crystal  space group  functional  result
rocksalt gadolinium monotelluride  -  PBE  conventional cell volume 244.9 Å³; number of atoms in the cell 8
ScNaSe2  R-3m, rhombohedral  mBEEF  volume of the unit cell (hexagonal axes, Z = 3) 277.1 Å³
Al4In2PAs5  Cm, monoclinic  PW91  cell volume V (Z = 2) 602.7 Å³
WGeSi  I4mm, tetragonal  PBEsol  conventional cell volume (6 atoms) 84.85 Å³